{"formula": "CuSc7S6", "sg": "R-3", "case": "(3-2-12) surface", "xc": "DFT-r2SCAN", "remark": "on (3−2−12), N next to Sc, H to Cu and Sc", "barrier to splitting adsorbed NH3 in r2SCAN [eV]": 0.85, "transition-state energy for splitting NH3 in r2SCAN [eV]": -0.09, "energy of NH3's fragments side by side in r2SCAN [eV]": -1.21}
{"formula": "Cs1 Cu1 O1", "sg": "Cmcm", "case": "temperature: 300", "xc": "r²SCAN+U", "lattice thermal conductivity in its best direction at 300 K by the Boltzmann equation in r2SCAN+U [W/(m K)]": 2.27, "mean lattice thermal conductivity with one isotope of each element at 300 K by the Boltzmann equation in r2SCAN+U [W/(m K)]": 1.41, "share of the heat-carrying phonons' scattering that is by four-phonon collisions at 300 K by the Boltzmann equation in r2SCAN+U [%]": 18.0, "free path beyond which half of the heat is carried at 300 K by the Boltzmann equation in r2SCAN+U [nm]": 6.4, "lattice thermal conductivity along a at 300 K by the Boltzmann equation in r2SCAN+U [W/(m K)]": 1.14, "lattice thermal conductivity along b at 300 K by the Boltzmann equation in r2SCAN+U [W/(m K)]": 0.80}
{"formula": "β-Si3N4", "sg": "P6_3/m", "case": "B_Si-O_i", "xc": "PBE0", "remark": "B_Si–O_i(+1) can rearrange into a lower defect; B_Si–O_i can rearrange into a lower defect", "binding energy (positive if they attract) (B_Si(0) + O_i(+1) → B_Si–O_i(+1)) [eV]": 1.42}
{"formula": "SrMgCoF6", "sg": "P-31c", "case": "(10-11) surface, ending in F over SrF (out of SrF2) and Co, from the bulk band edges", "xc": "r²SCAN+U", "surface electron affinity [eV]": 2.05}
{"formula": "BaSrSn", "sg": "F-43m", "xc": "M05-2X", "calculated smallest direct gap [eV]": 2.438}
{"formula": "shcherbinaite (V2O5)", "xc": "r²SCAN+rVV10 and r²SCAN", "electron Frohlich coupling": 2.80, "electron polaron binding [meV]": 255, "hole Frohlich coupling": 3.08, "hole polaron binding [meV]": 290}
{"formula": "Sc6 Se8 Y1", "sg": "Fm-3m", "xc": "DFT-r2SCAN", "elastic constant (C11) [GPa]": 174, "elastic constant (C12) [GPa]": 26.3, "elastic constant (C44) [GPa]": 37.9}
{"formula": "Cd2 Mg2 Se1 Te3", "sg": "P-4m2", "case": "(0 0 1)-oriented surface", "xc": "r²SCAN+rVV10", "surface energy [J/m²]": 0.47}
{"formula": "GeSn2S6", "sg": "R-3", "xc": "HSE06+D3(BJ)", "lowest optical phonon at the zone centre (negative if imaginary) [cm⁻¹]": 73.29}
{"formula": "Ti4RhPd3", "sg": "P4/mmm", "xc": "DFT-r2SCAN", "interband ε2 (3 eV)": 14, "interband ε2 (5 eV)": 11}
{"formula": "Au1 La2 Pd1", "sg": "Pmc2_1", "xc": "DFT-r2SCAN", "unscreened plasma energy of free electrons [eV]": 2.94, "least unscreened plasma energy over polarisations [eV]": 2.75, "lowest plasmon [eV]": 11.14, "plasmonic quality −ε1/ε2 at 633 nm": 0.14, "sunlight absorbed by an opaque piece [%]": 43, "daylight through a 10 nm film [%]": 33}
{"formula": "B6 Er2 Ni3", "sg": "Cmmm", "xc": "DFT-r2SCAN", "interband ε2 (3 eV)": 12, "interband ε2 (5 eV)": 6.1}
{"formula": "In2 K2 O6 Sn1", "sg": "C2/m", "xc": "DFT-r2SCAN", "mean Bader charge (K) [e]": 0.85, "mean Bader charge (In) [e]": 1.90, "mean Bader charge (Sn) [e]": 2.47, "mean Bader charge (O) [e]": -1.33}
{"formula": "AlN(0001) contacted by PtSn2", "xc": "r²SCAN with HSE06 band edges", "remark": "this method failed its lab check", "electron barrier [eV]": 2.60, "hole barrier [eV]": 3.01}
{"formula": "Pt8Ga2Sb", "sg": "C2/m", "xc": "DFT-r2SCAN", "resistivity times mean free path along worst axis [×10⁻¹⁶ Ω m²]": 16.3}
{"formula": "Hf4 Mn1 Pd3", "sg": "P4/mmm", "xc": "LDA (VWN)", "density of states within about 0.2 eV of the Fermi level [states/eV per atom]": 0.811}